DFT results

When MgH4O2I2 (space group C2/m, #12) is calculated with SevenNet-l3i5 (machine-learned potential), the conventional cell volume (Z = 2) is 355.5 Å³.
We ran r2SCAN meta-GGA on vanadium diantimonide (space group C2/m, #12) and found that its volume of the unit cell (Z = 4) is 252.1 Å³.
When PbCd5Te5S (space group R3, #146) is calculated with PET-OMAD-S (machine-learned potential), the unit cell volume (hexagonal axes) is 1214 Å³ and the number of atoms in the cell is 36.
When AgVOF4 (space group P21/c, #14) is calculated with r2SCAN meta-GGA, the volume of the unit cell (28 atoms) is 364.3 Å³.
We ran PET-OMat-S (machine-learned potential) on PbSi5C6 (space group P31m, #157) and found that its conventional cell volume is 138.9 Å³ and its number of formula units Z is 1.
We ran r2SCAN meta-GGA on TaRh2Zn (space group Fm-3m) and found that its unit cell volume is 233.3 Å³ and its number of atoms in the cell is 16.
We ran PET-OMat-S (machine-learned potential) on CaFe2Si2 (space group I4/mmm, #139) (remark: doubtful: it relaxed to a cell whose proportions differ from the given one's by over 8%) and found that its unit cell volume is 153.8 Å³ and its number of formula units Z is 2.
We ran r2SCAN meta-GGA on Li2MgSnS4 (space group I-4, #82) and found that its volume of the conventional unit cell is 354.8 Å³ and its number of atoms in the cell is 16.
When AgAl4 (space group P-6m2, #187) is calculated with DFT (PBEsol), the unit cell volume (Z = 2) is 162.9 Å³.
When PtSeS (space group P21/c, #14) is calculated with DFT-LDA, the volume of the conventional unit cell (12 atoms) is 240.6 Å³ and the volume per atom is 20.05 Å³.
We ran HSE06 hybrid DFT on TlCuTiSe3 (space group Cmcm) and found that its unit cell volume (24 atoms) is 542.6 Å³.
We ran PET-OMAD-S (machine-learned potential) on sodium yttrium sulfide (space group R-3m, #166) and found that its conventional cell volume (hexagonal axes, 12 atoms) is 265.1 Å³.
When MgRhAgGa (space group F-43m, #216) is calculated with optB88-vdW, the unit cell volume is 252.4 Å³ and the number of atoms in the cell is 16.
We ran DFT-LDA on Sr5Sb2OTe (space group P4/mmm) and found that its conventional cell volume (9 atoms) is 275.4 Å³ and its volume per atom is 30.60 Å³.
When Rb4Pd2PoSe2S (space group Pmm2) is calculated with vdW-DF3-opt2, the volume of the unit cell is 300.0 Å³ and the number of formula units Z is 1.
We ran SevenNet-0 (machine-learned potential) on Ru3Al2Si (space group P4/mmm, #123) and found that its unit cell volume (6 atoms) is 79.31 Å³.
When ScPt5Ge (space group P4/mmm, #123) is calculated with PET-OMat-S (machine-learned potential), the volume of the conventional unit cell (7 atoms) is 115.6 Å³.
We ran DFT (PBEsol) on Ga3N2P (space group P3m1, #156) and found that its conventional cell volume (6 atoms) is 84.00 Å³.
When NiZn2Al (space group P4mm, #99) is calculated with r2SCAN meta-GGA, the volume of the conventional unit cell (Z = 4) is 209.9 Å³.
When LuSi (space group Cmcm) is calculated with MS2, the unit cell volume (8 atoms) is 156.9 Å³.
When MgZnF4 (space group Cmmm, #65) is calculated with DFT (PBE), the unit-cell volume is 141.3 Å³, the number of formula units Z is 2 and the volume per atom is 11.77 Å³.
When La5Bi3Br (space group P63/mcm, #193) is calculated with DFT (PBE), the unit-cell volume is 575.3 Å³ and the number of atoms in the cell is 18.
When Re2SeS3 (space group P-1, #2) is calculated with vdW-DF-cx, the cell volume is 451.4 Å³, the number of formula units Z is 4 and the volume per atom is 18.81 Å³.
We ran r2SCAN meta-GGA on Ag2SiSeTe2 (space group Cmc21, #36) and found that its unit cell volume (Z = 4) is 680.9 Å³.